Computed values

Calculations on selenium monosulfide (SeS) in P1 with r2SCAN+rVV10 yield a CV,m at 50 K of 18.2 J/(mol K), a CV,m at 100 K of 30.6 J/(mol K), a CV,m at 200 K of 42.0 J/(mol K), a CV,m at 298 K of 45.8 J/(mol K), a CV,m at 600 K of 48.8 J/(mol K) and a CV,m at 1000 K of 49.4 J/(mol K).
Calculations on Al8C3N4 in R-3m with DFT-r2SCAN yield a CV,m at 50 K of 8 J/(mol K), a CV,m at 100 K of 54 J/(mol K), a CV,m at 200 K of 164 J/(mol K), a CV,m at 298 K of 238 J/(mol K), a CV,m at 600 K of 328 J/(mol K) and a CV,m at 1000 K of 357 J/(mol K).
With DFT-r2SCAN, we obtain for TaZn2 in P63/mmc a CV,m at 50 K of 19.8 J/(mol K), a CV,m at 100 K of 48.0 J/(mol K), a CV,m at 200 K of 66.0 J/(mol K), a CV,m at 298 K of 70.5 J/(mol K), a CV,m at 600 K of 73.8 J/(mol K) and a CV,m at 1000 K of 74.4 J/(mol K).
Calculations on AgCuSe in Cmcm with DFT-r2SCAN yield a CV,m at 50 K of 39.0 J/(mol K), a CV,m at 100 K of 58.2 J/(mol K), a CV,m at 200 K of 69.6 J/(mol K), a CV,m at 298 K of 72.3 J/(mol K), a CV,m at 600 K of 74.1 J/(mol K) and a CV,m at 1000 K of 74.7 J/(mol K).
Calculations on Ba5Sb3F in I4/mcm with r2SCAN+rVV10 yield a CV,m at 50 K of 135.0 J/(mol K), a CV,m at 100 K of 189.0 J/(mol K), a CV,m at 200 K of 214.2 J/(mol K), a CV,m at 298 K of 219.6 J/(mol K), a CV,m at 600 K of 223.2 J/(mol K) and a CV,m at 1000 K of 224.1 J/(mol K).
With r2SCAN+rVV10, we obtain for K5CuSb2 in R-3m a CV,m at 50 K of 114.4 J/(mol K), a CV,m at 100 K of 168.0 J/(mol K), a CV,m at 200 K of 190.4 J/(mol K), a CV,m at 298 K of 195.2 J/(mol K), a CV,m at 600 K of 198.4 J/(mol K) and a CV,m at 1000 K of 199.2 J/(mol K).
Calculations on MoEuO4F in P21/c with DFT-r2SCAN yield a CV,m at 50 K of 28.7 J/(mol K), a CV,m at 100 K of 68.6 J/(mol K), a CV,m at 200 K of 113.4 J/(mol K), a CV,m at 298 K of 135.1 J/(mol K), a CV,m at 600 K of 161.0 J/(mol K) and a CV,m at 1000 K of 169.4 J/(mol K).
Experiment gives SnO2 (cassiterite, P42/mnm) a heat capacity of 52.59 J/(mol K) (298 K). Calculations on tin(IV) oxide (SnO2) in Pbcn with DFT-r2SCAN yield a CV,m at 50 K of 6.3 J/(mol K), a CV,m at 100 K of 20.7 J/(mol K), a CV,m at 200 K of 42.6 J/(mol K), a CV,m at 298 K of 55.2 J/(mol K), a CV,m at 600 K of 68.7 J/(mol K) and a CV,m at 1000 K of 72.6 J/(mol K).